[LDA] CsClF [I4/mmm]: theoretical smallest direct gap = 3.152 eV
[PBEsol] Ag4Si [Cmmm]: lowest optical phonon at the zone centre (negative if imaginary) = 77.04 cm⁻¹, electron-phonon coupling constant λ = 0.412, electrons' mean free path at 300 K = 11.13 nm
[r²SCAN+rVV10] λ-LaBO3(100) with a tetragonal TaO2(100) overlayer, coincidence cell 3 (remark: this method failed a lab check: work of separation): work of separation = 1.83 J/m²
[r²SCAN+rVV10] Sr2ZnSnN [P21/m]: wavelength (dip in reflectance) = 460 nm, reflectance (dip in reflectance) = 34 %
[r2SCAN] NaLa5S8 [I-4]: elastic constant (C16) = -2.6 GPa
[r2SCAN] ordered LaGe1.5Si0.5 [Fmmm]: electrons per atom (filled shells, Ge 4p) = 2.7, band centre from the Fermi level (filled shells, Ge 4p) = -3.31 eV, electrons per atom (filled shells, Si 3p) = 2.7, band centre from the Fermi level (filled shells, Si 3p) = -3.55 eV
[r2SCAN] CoNi2Ir [I-4m2]: elastic constant (C11) = 329 GPa, elastic constant (C12) = 168 GPa, elastic constant (C13) = 206 GPa, elastic constant (C33) = 341 GPa, elastic constant (C44) = 154 GPa, elastic constant (C66) = 137 GPa
[HSE06] SrInAsO [P63mc]: electronic permittivity = 6.69, refractive index = 2.59, birefringence = 0.545, reflectance below the gap = 0.196, electronic polarisability = 14.5 Å³ per formula unit
[r²SCAN+U] Co3Al2Si3O12 [Ia-3d]: rms displacement along one axis at 298 K (Co) = 0.096 Å, rms displacement along one axis at 298 K (Al) = 0.059 Å, rms displacement along one axis at 298 K (Si) = 0.055 Å, rms displacement along one axis at 298 K (O) = 0.071 Å
[r²SCAN+rVV10] BaCuBi2 [Cmcm]: states at the Fermi level = 0.34 per eV per atom
[r2SCAN] topaz (Al2SiO4F2): highest mode slope = 5.5 cm-1/GPa, highest mode Gruneisen parameter = 0.88, least Gruneisen parameter of modes from 50 cm-1 = 0.12, bulk modulus = 164 GPa [lab value: bulk modulus 170.1 GPa (topaz, single crystal, 293 K, Reuss value from single-crystal elastic constants)]
[r²SCAN with HSE06 band edges] orthorhombic Ca3AsN, C(As) defect, in the growth regime where the defect forms most readily: formation energy with Fermi level at valence band top (charge +1) = 2.58 eV, formation energy with Fermi level at valence band top (charge 0) = 2.69 eV, formation energy with Fermi level at valence band top (charge -1) = 3.27 eV